DFT results

[DFT-PBEsol] Al2CoY [#63]: volume = 17.2 Å³ per atom
[DFT-r2SCAN] Ag3Sn(101) surface [#139], Ag-terminated, with Sn beneath: work function = 4.22 eV
[DFT-r2SCAN] AlRuZr [#157]: density of states within about 0.4 eV of the Fermi level = 0.651 states/eV per atom
[DFT-r2SCAN] Ge4Ni15Si [#123]: mean Bader basin volume (Ni) = 10.5 Å³, mean Bader basin volume (Ge) = 12.3 Å³, mean Bader basin volume (Si) = 10.8 Å³
[DFT-r2SCAN] EuInPt4(100) surface [#216], terminated by half a layer of Eu, with 2 Pt beneath: tensile surface stress averaged over directions = 2.0 N/m
[DFT-r2SCAN] MnGa3 [P42/mnm], (111) surface, ending in 2 Ga over Mn: work function = 4.38 eV
[DFT-PBEsol] Mg2Ti3 [#166], -2.4% (0001) biaxial strain: lowest optical phonon at the zone centre (negative if imaginary) = 151.1 cm⁻¹
[rMS-RPBEl] NbSe [P63/mmc]: volume = 17.6 Å³ per atom
[r2SCAN+U] Rb2KCrF6 [Fm-3m]: field gradient Vzz (Rb) = 0.00 ×10²¹ V/m², field gradient Vzz (K) = 0.00 ×10²¹ V/m², field gradient Vzz (Cr) = 0.00 ×10²¹ V/m², field gradient Vzz (F) = 6.74 ×10²¹ V/m², field gradient's asymmetry (F) = 0.00
[r2SCAN+U] Fe2NiO8P2 [#14]: site moments (Ni) = 1.71 μB
[r2SCAN+rVV10] Al2GaTe3 [#12]: computed band gap = 1.60 eV
[DFT-r2SCAN] Mn3Sc2Si [#5]: field gradient Vzz (Sc) = -1.93 ×10²¹ V/m², field gradient's asymmetry (Sc) = 0.62, quadrupole coupling size (Sc) = 10.3 MHz, highest NQR line (Sc) = 2.12 MHz, field gradient Vzz (Si) = -1.02 ×10²¹ V/m², field gradient's asymmetry (Si) = 0.01
[DFT-r2SCAN] Ti2TaAlC2 [P63/mmc] (remark: metallic, and in good metals electrons carry most of the heat): bulk over shear modulus = 1.35, longitudinal sound speed = 7.16 km/s, transverse sound speed = 4.37 km/s, mean sound speed = 4.83 km/s, Debye temperature = 612 K, minimum lattice thermal conductivity = 1.6 W/(m K)
[DFT-r2SCAN] HfPd6Sc [#194], Mn substituting for Sc, 1/4 substitution: density of states within about 0.4 eV of the Fermi level = 0.471 states/eV per atom, spin polarisation near the Fermi level = 2.00 %, net spin moment of the cell = 4.151 μB, largest spin moment on one atom = 4.300 μB
[r2SCAN+U] Ba5Ho8Mn4O21 [#87]: mean phonon frequency (Ba) = 100 cm-1, mean phonon frequency (Ho) = 143 cm-1, mean phonon frequency (Mn) = 229 cm-1, mean phonon frequency (O) = 366 cm-1
[r2SCAN shifted to the HSE06 gap] NaPdF3 [P21/m]: refractive index at long wavelengths = 1.72, electronic permittivity = 2.94, refractive index at 589 nm = 1.79, birefringence at long wavelengths = 0.129, birefringence at 589 nm = 0.197, Abbe number = 10